Computed values

Within r²SCAN, static, by perturbation theory, Mo3 O12 Rb2 Te1 in P31c is found to have a static Kurtz–Perry effective NLO coefficient d$_{KP}$ of 8.44 pm/V and a maximum static SHG coefficient for parallel polarizations of 10.80 pm/V.